Simulation summary

crystal	symmetry	case	functional	remark	result
MgPd8Sb2	Immm	-	r²SCAN	-	reflectance (450 nm) 55 %; reflectance (550 nm) 60 %; reflectance (633 nm) 62 %; reflectance (650 nm) 62 %
lanthanum-oxygen glass (40 at.% La and 60 at.% O)	-	Sb_{La} center, site average	HSE	this method failed its lab check; a learned potential made the glass	transition level above valence band (+2/+1) 3.29 eV; transition level below conduction band (+2/+1) 1.47 eV; transition level above valence band (+1/0) 1.48 eV; transition level below conduction band (+1/0) 3.27 eV; transition level above valence band (0/-1) 3.97 eV; transition level below conduction band (0/-1) 0.78 eV
SrGeTeO6	P-31c	-	r2SCAN + SOC	-	valence spin splitting 0.00 meV; valence spin splitting coefficient α 0.00 eV Å; conduction spin splitting 0.00 meV; conduction spin splitting coefficient α 0.00 eV Å
CdI2-type TiCl2	P-3m1	-	r2SCAN+U+rVV10	-	elastic constant (C11) 57.0 GPa; elastic constant (C12) 14.9 GPa; elastic constant (C13) 10.3 GPa; elastic constant (C33) 25.5 GPa; elastic constant (C44) 7.1 GPa; elastic constant (C14) -3.4 GPa
SiP2O7	P63/m	biaxial ε∥ = +2%, (0001) plane	revTPSS	-	calculated band gap 6.0 eV
GaSb-I	-	Si_{Sb}–V_{Ga} complex	HSE	Si_Sb–v_Ga can rearrange into a lower defect	binding energy (positive if they attract) (Si_Sb(-1) + v_Ga(-1) + h⁺ → Si_Sb–v_Ga(-1)) -0.05 eV; binding energy (positive if they attract) (Si_Sb(-1) + v_Ga(-1) → Si_Sb–v_Ga(-2)) -0.29 eV; binding energy (positive if they attract) (Si_Sb(-1) + v_Ga(-2) → Si_Sb–v_Ga(-3)) -0.62 eV
Sr8In2P	C2/m	-	r²SCAN	-	electrons per atom (filled shells, In 5s) 1.7; band centre from the Fermi level (filled shells, In 5s) -5.06 eV; electrons per atom (filled shells, In 5p) 3.4; band centre from the Fermi level (filled shells, In 5p) -0.84 eV; electrons per atom (filled shells, P 3p) 5.0; band centre from the Fermi level (filled shells, P 3p) -2.18 eV
Ba4Ir3Ag	Pm	-	r²SCAN	-	states at the Fermi level per eV per atom of its element (Ba 5d) 0.13; states at the Fermi level per eV per atom of its element (Ir 5d) 0.23; states at the Fermi level per eV per atom of its element (Ag 4d) 0.008
RbUOBr4	C2/m	-	r2SCAN+rVV10	-	electrons per atom (filled shells, Rb 4p) 6.0; band centre from the valence band top (filled shells, Rb 4p) -9.71 eV; electrons per atom (filled shells, U 6d) 1.8; band centre from the valence band top (filled shells, U 6d) -3.19 eV; electrons per atom (filled shells, U 5f) 2.7; band centre from the valence band top (filled shells, U 5f) -1.33 eV
K2PdClBr3	Amm2	-	evGW@r2SCAN	-	calculated band gap 4.5 eV
Pd6AgZn5	Immm	-	r²SCAN	-	mean interband ε2 from 800 to 2500 nm 16
ScPOTeSe2	P1	-	GGA-PBEsol	-	lowest optical phonon at the zone centre (negative if imaginary) 61.40 cm⁻¹
BiAlO4	Cmmm	-	r²SCAN	-	electron Frohlich coupling 0.678; electron polaron binding 49 meV; electron polaron mass 0.20 m_e; hole Frohlich coupling 1.95; hole polaron binding 142 meV; hole polaron mass 2.1 m_e
AgSb3S5	C2/m	-	r²SCAN	-	mean Bader basin volume (Ag) 19.8 Å³; mean Bader basin volume (Sb) 21.2 Å³; mean Bader basin volume (S) 25.9 Å³
Cd2As2O7	C2/c	-	derived from DFT (r2SCAN)	-	band gap of the r2SCAN run from which G0W0 starts 2.58 eV
Nb2Rh	I4/mcm	-	HSE	-	calculated band gap 0.0 eV
AgAuRu2Se5	Pca21	-	r2SCAN+rVV10	-	volume 19 Å³/atom
La2NiZnC	P4/mmm	-	r²SCAN	-	interband ε2 (3 eV) 7.1; interband ε2 (5 eV) 5.4
LiAcBe2H8	P-3	-	r²SCAN	-	hole mass (in the ab plane) 1.5 m_e; hole mass (along c) 1.3 m_e
HfTi2Te4	C2/m	-	r2SCAN+rVV10	-	shear modulus 39.4 GPa; Young's modulus 95.6 GPa; Poisson ratio 0.21; density 7.31 g/cm³; hydrostatic bulk modulus 55.1 GPa; universal anisotropy index 0.40
LuBiO3	R3c	electron transport	r2SCAN + SOC	-	Seebeck coefficient at 900 K (doping 1e+18 per cm³) -711 μV/K; Seebeck coefficient at 900 K (doping 1e+19 per cm³) -512 μV/K; Seebeck coefficient at 900 K (doping 1e+20 per cm³) -316 μV/K; Seebeck coefficient at 900 K (doping 1e+21 per cm³) -135 μV/K
Sc2Pd2Ge3	Cmcm	-	r²SCAN	-	electrons per atom (filled shells, Sc 3d) 1.9; band centre from the Fermi level (filled shells, Sc 3d) -2.12 eV; electrons per atom (filled shells, Pd 4d) 9.3; band centre from the Fermi level (filled shells, Pd 4d) -3.95 eV; electrons per atom (filled shells, Ge 4s) 1.4; band centre from the Fermi level (filled shells, Ge 4s) -9.43 eV
Rb4SeS	R-3m	-	r2SCAN+rVV10	-	mean Bader charge (Rb) 0.76 e; mean Bader charge (Se) -1.51 e; mean Bader charge (S) -1.54 e
AgGeSiP3	Cm	p-type conduction	r2SCAN + SOC	The undoped crystal's own electrons and holes change the coefficient by 10 μV/K or more up to 10²⁰ per cm³ at 300 K, up to 10²⁰ at 600 K and up to 10²⁰ at 900 K, and the second set's often at heavier doping and lower temperature too. Those values, of which some even have their sign reversed, hang on the overlap, and on giving electrons and holes the same relaxation time. r2SCAN can close a real gap. HSE06 gives these bands a gap of 0.31 eV	highest power factor over relaxation time (300 K) 6.0 ×10¹⁰ W/(m K² s); highest power factor over relaxation time (600 K) 15 ×10¹⁰ W/(m K² s); highest power factor over relaxation time (900 K) 21 ×10¹⁰ W/(m K² s)